{"compound": "Fe₂CoSn", "space_group": "F4̄3m", "method": "r2SCAN", "magnitude of the spin contribution to the cobalt magnetic moment in the presence of SOC [μB]": 1.45, "total spin mag. moment incl. SO coupling [μB per formula unit]": 6.41}
{"compound": "La2ScZn3", "space_group": "P63/mmc", "method": "r2SCAN", "reflectance at a wavelength of 450 nm [%]": 67, "reflectance at a wavelength of 550 nm [%]": 66, "reflectance at a wavelength of 633 nm [%]": 66, "reflectance at a wavelength of 650 nm [%]": 65}
{"compound": "Sr₈Fe₂Ru₂O₁₃", "space_group": "C2/m", "system": "at 300 K", "method": "r2SCAN+U", "a-axis κ_ph within one 100 nm crystallite [W m⁻¹ K⁻¹]": 2.6, "b-axis κ_ph within one 100 nm crystallite [W m⁻¹ K⁻¹]": 2.8, "lattice thermal conductivity along the c axis within a single 100 nm grain [W m⁻¹ K⁻¹]": 2.9}
{"compound": "melt-quenched amorphous Hf₀.₇₆Al₀.₁₈La₀.₀₆O₁.₂₈N₀.₄", "method": "r2SCAN+rVV10", "remark": "a learned potential made the glass", "electronic dielectric constant": 4.82, "static permittivity ε_s": 20.4}
{"compound": "stannite Ag₂CdSnS₄", "method": "r2SCAN+rVV10", "rms atomic displacement of silver per Cartesian direction at 298 K [Å]": 0.217, "rms atomic displacement of cadmium per Cartesian direction at 298 K [Å]": 0.153, "rms atomic displacement of tin per Cartesian direction at 298 K [Å]": 0.117, "rms atomic displacement of sulfur per Cartesian direction at 298 K [Å]": 0.148}
{"compound": "ZrW₂N₄", "space_group": "Pmc2₁", "method": "r2SCAN", "atomic volume [Å^3/atom]": 11.4}
{"compound": "C₈H₁₆Cl₅NbO₂", "space_group": "P1̄", "method": "r2SCAN+rVV10", "convex hull distance ΔE_hull [meV/atom]": 90, "cohesive energy (E_coh) [eV atom⁻¹]": 4.23, "ρ_calc [g/cm3]": 1.84}
{"compound": "Rh₅PdIn₆", "space_group": "Cmmm", "method": "r2SCAN", "remark": "elastically unstable", "C44 [GPa]": 78.5, "C55 [GPa]": 79.3, "C66 [GPa]": -28.6}
{"compound": "NiRh₇Pd₂", "space_group": "C2", "system": "-0.8% biaxial strain in the (001) plane", "method": "PBEsol", "net magnetization [μB per atom]": 0.03}
{"compound": "In₂AlN₃", "space_group": "Cmc2₁", "method": "r2SCAN", "remark": "signs depend on the cell's orientation", "r33 [pm/V]": -2.01, "r13 [pm/V]": 1.27, "r51 [pm/V]": 0.75, "r23 [pm/V]": 0.74, "r42 [pm/V]": 0.33}
{"compound": "Zr2PtS3Se3", "space_group": "P3m1", "method": "r2SCAN+D3(BJ)", "ρ_calc [g/cm3]": 5.783, "average nearest-neighbor distance [Å]": 2.548, "lattice constant a [Å]": 3.688, "c-axis lattice parameter [Å]": 17.32, "average Zr-site bond length (6 nearest neighbors) [Å]": 2.618}
{"compound": "indium gallium zinc oxide", "space_group": "P2/m", "system": "Hᵢ–W_In center, an ordered alloy", "method": "r2SCAN", "ε(3+/2+) − E_v [eV]": 1.56}